Simulation summary

| Crystal | Symmetry | System | expt. | Method | Remark | Result |
|---|---|---|---|---|---|---|
| FeInNpO6 | #102 | - | - | r²SCAN+U | - | electron DOS effective mass 1.6 mₑ; effective density of states for electrons at T = 300 K 5e+19 cm^-3; energy of the next same-spin conduction band above the lowest conduction band 0.07 eV; energy distance to the bottom of the conduction band of opposite spin 0.24 eV; hole effective mass mp* 30 mₑ; DOS effective mass m*_DOS (holes) 21 mₑ |
| MgSb4Se7 | C2/m | - | - | r²SCAN+SOC | The undoped crystal's own electrons and holes change the coefficient by 10 μV/K or more up to 10¹⁸ per cm³ at 600 K and up to 10¹⁹ at 900 K, and the second set's often at heavier doping and lower temperature too. Those values, of which some even have their sign reversed, hang on the gap, and on giving electrons and holes the same relaxation time. r2SCAN usually makes a gap too narrow. HSE06 gives these bands a gap of 0.57 eV | conductivity-to-relaxation-time ratio (undoped, most conductive direction, 300 K) 0.00046 ×10¹⁸ per Ω m s; conductivity-to-relaxation-time ratio (undoped, most conductive direction, 600 K) 0.13 ×10¹⁸ per Ω m s; conductivity-to-relaxation-time ratio (undoped, most conductive direction, 900 K) 1.0 ×10¹⁸ per Ω m s; relaxation-time-normalized conductivity at 300 K (undoped, second-highest principal value) 0.00027 ×10¹⁸ per Ω m s; relaxation-time-normalized conductivity at 600 K (undoped, second-highest principal value) 0.068 ×10¹⁸ per Ω m s; relaxation-time-normalized conductivity at 900 K (undoped, second-highest principal value) 0.52 ×10¹⁸ per Ω m s |
| C14H20N2S2 | #14 | - | - | r²SCAN+rVV10 | - | mean atoms-in-molecules (AIM) charge on C 0.12 e; mean atoms-in-molecules (AIM) charge on H 0.02 e; mean atoms-in-molecules (AIM) charge on N -1.27 e; mean atoms-in-molecules (AIM) charge on S 0.29 e |
| In3GaSb4 | #121 | +1% uniaxial strain along [110] | - | r2SCAN | - | cell length a 6.486 Å; c-axis lattice parameter 25.64 Å; density 5.550 g/cm3; nearest-neighbor distance averaged over all atoms 2.741 Å; minimum distance from Sb to its nearest neighbors 2.682 Å; longest Sb–X distance (X = first-shell neighbor) 2.851 Å |
| cubic CdSe(110)/tetragonal AlInAs2(100) [zincblende (110)] | - | - | - | r²SCAN+rVV10 with dielectric-dependent hybrid r²SCAN band edges | not checked against measurements | valence band offset ΔEv (positive if lower in AlInAs2) -0.95 eV; conduction band offset ΔEc (positive if lower in AlInAs2) -0.79 eV |
| Ba3MnRu2O9 | #164 | at 300 K | - | r²SCAN+U | - | κ_lat (a axis) 4.8 W/(m K); κL,b 4.8 W/(m K); c-axis lattice thermal conductivity 4.3 W/(m K) |
| Pb2Hg4Se3S3 | #1 | - | - | PBEsol | doubtful: it relaxed to a cell whose proportions differ from the given one's by over 8% | bulk modulus B0 26 GPa |
| Ba2GaNbO6 | Fm-3m | interstitial H | - | r²SCAN with HSE06 band edges | - | ε(0/+1) − Ev 3.92 eV |
| TlFeF6 | #148 | - | - | r²SCAN+U | - | rigidity modulus 22 GPa; modulus of elasticity 52 GPa |
| C8H10Br2N6Zn | P-1 | - | - | r²SCAN+rVV10 shifted to the HSE06 gap | - | refractive index extrapolated to infinite wavelength 1.77; high-frequency dielectric constant 3.14; index of refraction n for 589 nm light 1.82; birefringence in the long-wavelength limit 0.170; optical anisotropy Δn (589 nm) 0.187; Abbe coefficient 23 |
| K2HgSnSe4 | #121 | -3% biaxial strain in the (001) plane | - | PBEsol | - | lowest q = 0 optical phonon frequency ν_opt (minus sign if imaginary) 39.08 cm^-1 |
| Nb14RuPt | #65 | - | - | r2SCAN | - | elastic tensor component C44 84.6 GPa; elastic tensor component C55 51.2 GPa; elastic tensor component C66 30.0 GPa |
| Ni2FeSbO6 | #146 | - | - | r²SCAN+U | - | Pugh's ductility index (B/G) 2.14; longitudinal sound velocity 7.22 km s⁻¹; vt 3.87 km s⁻¹; mean sound velocity vm 4.33 km s⁻¹; ΘD 588 K; minimum lattice thermal conductivity κ_min 1.7 W/(m K) |
| BiAt3 | #148 | - | - | vdW-DF2 | - | lowest q = 0 optical phonon frequency ν_opt (minus sign if imaginary) 24.25 cm^-1 |
| Ta3S | #129 | - | - | r²SCAN+rVV10 | - | density 13.85 g/cm3; energy above the convex hull of competing phases 32 meV atom⁻¹; atomisation energy per atom 7.56 eV/atom; DOS at the Fermi level 0.56 per eV per atom |
| La3Ir2Ge4 | #12 | - | - | r2SCAN | - | reflectance at a wavelength of 450 nm 44 %; reflectance at a wavelength of 550 nm 43 %; reflectance at a wavelength of 633 nm 42 %; reflectance at a wavelength of 650 nm 44 % |
| Ga2Te3 | I41md | - | - | r²SCAN+rVV10 | - | vibrational free energy at 50 K 21 meV atom⁻¹; vibrational free energy at 100 K 14 meV atom⁻¹; vibrational free energy at 200 K -15 meV atom⁻¹; vibrational free energy at 298 K -54 meV atom⁻¹; vibrational free energy at 600 K -220 meV atom⁻¹; vibrational free energy at 1000 K -500 meV atom⁻¹ |
| Sr4Ir6O19 | I23 | - | - | r2SCAN | - | Ir 5d orbital occupancy per atom 6.4; band center ε_5d − EF of occupied Ir states -4.47 eV; O 2p orbital occupancy per atom 4.9; band center ε_2p − EF of occupied O states -4.10 eV |
| KCuS | Pnma | F on S's site, in the growth that favours it most | - | r²SCAN+rVV10 with HSE06 band edges | - | defect formation energy ΔHD,q (q = +1, EF = EV) 1.39 eV; defect formation energy ΔHD,q (q = 0, EF = EV) 2.95 eV; defect formation energy ΔHD,q (q = -1, EF = EV) 4.76 eV |
| SrCa2WN4 | #31 | neutral vacancy on the strontium sublattice (VSr), 32-atom cell | - | PBEsol | - | M_tot per cell 2 μB; largest single-site spin moment (m_max) 0.235 μB |
| Ir3Zn2Si | #65 | - | - | r2SCAN | - | ρλ along the worst axis 17.7 ×10⁻¹⁶ Ω m² |
| Na2ThSnTe4 | P2/m | - | - | r²SCAN+rVV10 | - | E_above_hull 18 meV atom⁻¹; atomisation energy per atom 3.83 eV/atom; density 5.74 g/cm3; formation enthalpy with spin-orbit coupling -1.061 eV/atom |
| hexagonal LaCl3 | P63/m | - | cohesive energy = 4.84 eV per atom (heats of formation), density = 3.86 g/cm³ (single crystal) | r²SCAN+rVV10 | - | E_above_hull 0.0 meV atom⁻¹; atomisation energy per atom 4.91 eV/atom; density 3.87 g/cm3 |
| wurtzite ZnO | P63mc | interstitial N | - | HSE06 | further charges may be stable | ε(+1/+3) − Ev 0.25 eV; Ec − ε(+1/+3) 2.27 eV; ε(0/+1) − Ev 1.93 eV; Ec − ε(0/+1) 0.60 eV |
| NaLiS | #216 | - | - | LDA | - | electron band mass 0.32 mₑ |
| CdNi2Al | P4/mmm | - | - | r²SCAN+rVV10 | - | average DOS within approximately ±0.2 eV of the Fermi level 0.527 states/eV per atom; average electron speed at the Fermi level 5.261 10⁵ m/s |
| Al3BP3Sb | #38 | - | - | r²SCAN+D3(BJ) | - | formation energy per atom -0.38 eV/atom |
| C6H22Br4N2Sn | #2 | at 3 GPa | - | rVV10 | - | mean atomic volume 10.0 A^3/atom |
| Ho3GaS6 | #36 | (010) face, top layer 2 S, then S, from the bulk band edges | - | r2SCAN | 4f levels left out | surface ionisation energy 7.18 eV |
| TiB3 | #166 | - | - | r2SCAN | - | average DOS within approximately ±0.2 eV of the Fermi level 0.269 states/eV per atom |
| Ta2NbSe4 | #12 | - | - | r2SCAN | - | density of electronic states at εF 0.38 per eV per atom |
| Pd6PtIn | #12 | - | - | r2SCAN | metallic, and in good metals electrons carry most of the heat | Pugh's ductility index (B/G) 3.57; longitudinal sound velocity 4.44 km s⁻¹; vt 2.01 km s⁻¹; mean sound velocity vm 2.26 km s⁻¹; ΘD 271 K; minimum lattice thermal conductivity κ_min 0.76 W/(m K) |